{"compound": "CuZr₂N₃", "space_group": "Pnma", "system": "non-spin-polarized", "method": "r2SCAN", "average volume per atom [Å3/atom]": 12.0}
{"compound": "Y₂NiRuZn", "space_group": "Imm2", "method": "r2SCAN", "C44 [GPa]": 20.0, "C55 [GPa]": 46.3, "C66 [GPa]": 41.5}
{"compound": "C₈H₁₄N₄O₄", "space_group": "P1̄", "method": "r2SCAN+rVV10", "electron effective mass [mₑ]": 5.00}
{"compound": "C₁₅H₁₁IO₄", "space_group": "P1̄", "method": "r2SCAN+rVV10", "average volume per atom [Å3/atom]": 10.6}
{"compound": "LaYMo₂N₆", "space_group": "Pm", "method": "r2SCAN", "electron effective mass [mₑ]": 0.92}
{"compound": "layered LiRhO₂", "method": "r2SCAN shifted to the HSE06 gap", "n_∞": 2.39, "high-frequency relative permittivity": 5.70, "index of refraction n for 589 nm light": 2.50, "long-wavelength birefringence": 0.280, "Δn at 589 nm": 0.321, "V-number": 15}
{"compound": "BaCu₂Al", "space_group": "R3̄m", "system": "+1.5% axial strain in the [0001] direction", "method": "PET-MAD-S 1.6 (machine-learned potential)", "lowest ω_opt(Γ) (< 0 if imaginary) [1/cm]": 51.10}
{"compound": "Sn2O3", "space_group": "R-3", "method": "r2SCAN+rVV10", "average volume per atom [Å3/atom]": 16.8}
{"compound": "ZnCrTeO₆", "space_group": "P3̄1c", "method": "r2SCAN", "K/μ": 2.36, "longitudinal wave speed c_L [km/s]": 6.25, "v_t [km/s]": 3.25, "Debye-averaged speed of sound [km/s]": 3.64, "Debye temperature θ_D [K]": 490, "glass limit of κ_lat [W/(m·K)]": 1.5}
{"compound": "Rh7Bi", "space_group": "Fm-3m", "method": "r2SCAN", "formation energy [eV per atom]": 0.04}
{"compound": "Bi₂ZnF₈", "space_group": "C2/m", "system": "p-type transport", "method": "r2SCAN + SOC", "(PF/τ)_max (300 K) [×10¹⁰ W/(m K² s)]": 12, "(PF/τ)_max (600 K) [×10¹⁰ W/(m K² s)]": 27, "(PF/τ)_max (900 K) [×10¹⁰ W/(m K² s)]": 36}
{"compound": "MgZn₂WN₄", "space_group": "I4̄2m", "system": "600 K", "method": "r2SCAN", "size of cubic forces relative to harmonic forces in per cent for classical thermal motion": 22, "4ph percentage of the scattering rate of heat-carrying modes": 11, "percentage of lattice thermal conductivity from wave-like tunnelling": 2}
{"compound": "juangodoyite Na₂Cu(CO₃)₂", "space_group": "P2₁/c", "method": "r2SCAN shifted to the HSE06 gap", "optical absorption edge at 1 μm⁻¹ (direct transitions only) [eV]": 4.38, "calculated E_onset − E_g [eV]": 0.65, "optical absorption edge at 10 μm⁻¹ (direct transitions only) [eV]": 4.51, "direct-transition absorption coefficient α(589 nm) [per μm]": 0.00, "maximum theoretical PV efficiency for a 0.5-micrometer-thick absorber (direct absorption only) [%]": 0.0}
{"compound": "SrCuScS₃", "space_group": "Cmcm", "system": "600 K", "method": "r2SCAN", "heat-carrier mean free path (median) [nm]": 6.7, "v_median of heat-carrying phonons [km/s]": 2.8, "κ-weighted median phonon relaxation time [ps]": 2.8}
{"compound": "HfBi₂", "space_group": "I4/mcm", "method": "r2SCAN+rVV10", "ρλ along the worst axis [×10⁻¹⁶ Ω m²]": 50.1}
{"compound": "Ba2Sr2Au", "space_group": "P4/mmm", "method": "r2SCAN", "average volume per atom [Å3/atom]": 51.4}
{"compound": "Co₃Mn", "space_group": "P6̄m2", "method": "PBEsol", "remark": "doubtful", "average volume per atom [Å3/atom]": 10.1}
{"compound": "WCo₁₀B₃", "space_group": "Fm3̄m", "method": "r2SCAN", "average volume per atom [Å3/atom]": 9.9}
{"compound": "Zr₅In₇Al₅Sn₃", "space_group": "F222", "method": "LDA", "net magnetic moment μ [Bohr magnetons per atom]": 0.00}
{"compound": "Y₂MgZn₆", "space_group": "P3̄m1", "method": "r2SCAN", "remark": "elastically unstable", "C11 [GPa]": 90.2, "C12 [GPa]": 60.6, "C13 [GPa]": 59.7, "C33 [GPa]": 110, "C44 [GPa]": 24.5, "C14 [GPa]": 29.8}
{"compound": "TiVInC", "space_group": "P3̄m1", "method": "r2SCAN", "net magnetic moment μ [Bohr magnetons per atom]": 0.00}
{"compound": "TiNb4Tc5", "space_group": "P4/mmm", "method": "r2SCAN", "D(E_F) [per eV per atom]": 0.29}
{"compound": "rock-salt AlP", "space_group": "Fm-3m", "method": "LDA", "average volume per atom [Å3/atom]": 15.7}
{"compound": "CaVB₄", "space_group": "P6/mmm", "method": "r2SCAN-L", "density of electronic states g(E) within roughly 0.2 eV on either side of the Fermi level [states/eV per atom]": 0.412}